[PET-OMat-S (machine-learned potential)] Rb2HgGeSe4 in No. 121: unit cell volume = 507.2 Å³, number of formula units Z = 2
[r²SCAN] LaPt3As in P4/nmm: unit cell volume = 193.4 Å³, number of formula units Z = 2
[r2SCAN+rVV10] Ga5N4As in No. 44: conventional cell volume (Z = 2) = 261.1 Å³
[PBE] In3Al3P3SbAs2 in Pm: volume of the unit cell = 308.9 Å³, number of formula units Z = 1, volume per atom = 25.74 Å³
[PBEsol] AuZnPd2In2 in No. 8: unit cell volume (Z = 2) = 201.4 Å³
[PBEsol] Y4PdAu2Zn in No. 166: volume of the conventional unit cell (hexagonal axes, Z = 3) = 524.7 Å³
[r²SCAN] BaTiAs2O8 in C2/m: cell volume V = 355.4 Å³, number of formula units Z = 2, volume per atom = 14.81 Å³
[EAM (force field)] FeCo3Ni12 in No. 38: volume of the unit cell (32 atoms) = 351.4 Å³, volume per atom = 10.98 Å³